1. gadolinium dihydride in Fm-3m, (111) slab, outermost layer H, subsurface Gd: r2SCAN meta-GGA surface energy 0.8 J/m2
2. TiNb2Mn3 in P4/mmm, (110) surface, 6.4 Å film: mBEEF (remark: doubtful: it includes the strain energy of another functional's geometry) surface energy 2.5 J/m2
3. silicon ditelluride in I-42d, (101) slab: r2SCAN meta-GGA surface energy 0.4 J/m2
4. MgCo2Si in P4/mmm, (100) surface, ending in half a plane of MgSi over 2 Co: r2SCAN meta-GGA surface energy 2.2 J/m2
5. Heusler InTiCu2 in Fm-3m, (111) slab, outermost layer a half-occupied layer of In, subsurface Cu: r2SCAN meta-GGA surface energy 1.6 J/m2
6. Y6BiSe5 in C2/m, (010) surface, 6.1 Å film: BEEF-vdW (remark: doubtful: it includes the strain energy of another functional's geometry) surface energy 0.9 J/m2
7. A15 PtNb3 in Pm-3n, (210) slab: r2SCAN meta-GGA surface energy 2.6 J/m2
8. vanadium rhenium sulfide (VReS4) in Pmma, (100) slab: r2SCAN+rVV10 surface energy 0.2 J/m2
9. ordered Cd0.75Zn0.25S in P-43m, (100) slab, outermost layer a half-occupied layer of Cd, subsurface 2 S: r2SCAN meta-GGA surface energy 0.7 J/m2
10. ZnSe in Fm-3m, (110) surface, ending in half a plane of ZnSe over ZnSe: r2SCAN meta-GGA surface energy 0.3 J/m2 [experiment: ZnSe (F-43m): surface energy = 0.6 J/m² ((110) face, fracture energy, fracture experiments)]
11. Y6Sb5Se in C2/m, (131) slab: r2SCAN meta-GGA surface energy 0.6 J/m2
12. calcium manganese tin oxide (CaMnSnO4) in Imma, (211) slab: r2SCAN+U surface energy 1.1 J/m2
13. rubidium copper sulfide (RbCu4S3) in P4/mmm, (001) slab: r2SCAN meta-GGA surface energy 0.4 J/m2
14. intermetallic Hg8Bi in P-1, (1-11) slab: r2SCAN+rVV10 surface energy 0.5 J/m2
15. Nb4BAs3 in P6_3/mmc, (10-11) slab: DFT (PBEsol) surface energy 2.4 J/m2
16. Ir4RuTe6Se4 in C2/m, (510) slab: r2SCAN+rVV10 surface energy 1.0 J/m2
17. intermetallic Ti2Zn3 in P4/m, (001) slab: r2SCAN meta-GGA surface energy 1.8 J/m2
18. nickel gallium antimonide (Ni8Ga2Sb) in C2/m, (001) slab, 5.5 Å thick layer: PET-OMat-S (machine-learned potential) surface energy 1.9 J/m2
19. intermetallic SrSc2Pt3 in Pnma, (100) slab: r2SCAN meta-GGA surface energy 1.0 J/m2
20. intermetallic Y4Zn3Sn in R-3m, (10-10) slab, 5.8 Å thick layer: r2SCAN meta-GGA surface energy 1.2 J/m2
21. manganese nickel gallium arsenide (Mn2Ni2GaAs) in P2_1/m, (101) slab: r2SCAN meta-GGA surface energy 1.2 J/m2
22. intermetallic Cu23Ag17 in P1, (010) slab: r2SCAN meta-GGA surface energy 1.1 J/m2
23. BaAu2SiSe4 in I222, (010) surface, ending in 2 Se over BaAu2Si: r2SCAN+rVV10 surface energy 0.3 J/m2
24. intermetallic Fe3Co4Al in P4/mmm, (113) slab: r2SCAN meta-GGA surface energy 2.8 J/m2